NiSbF₈ in C2/m by r2SCAN+U => mass density 4.33 g/cm³
LiNaS in P4/nmm by r²SCAN => mass density 1.97 g/cm³, E_compound − E_competing phases -10 meV per atom, cohesion energy 3.27 eV per atom